## Al3MoRu2 (space group P4/mmm)
DFT (r2SCAN) results
K0: 205 GPa

## MnCoIrGa (space group F-43m)
DFT (r2SCAN) results
K0: 188 GPa

## Ce2NCl2F (space group Ibam)
r2SCAN+U results
K0: 68 GPa

## Cd4Cu4As3P (space group I4mm)
DFT-PBEsol results
K0: 91 GPa

## C4H4CdN4O6 (space group P21/c)
r2SCAN+rVV10 results
K0: 24 GPa

## Ho4MgS7 (space group Cm)
r2SCAN+rVV10 results
K0: 83 GPa

## Ni6GaAl5 (space group Cmmm)
SevenNet-0 (machine-learned potential) results
K0: 170 GPa

## Cu3Ga7 (space group Im-3m)
DFT (r2SCAN) results
K0: 87 GPa

## Sc5SeS4 (space group R-3m)
DFT (r2SCAN) results
K0: 102 GPa

## BaMn2Fe4O11 (space group Cc)
r2SCAN+U results
K0: 167 GPa

## Ca4Al3Sn (space group Pmm2)
DFT (r2SCAN) results
K0: 38 GPa

## UCo2Ge2 (space group I4/mmm)
DFT (r2SCAN) results
K0: 134 GPa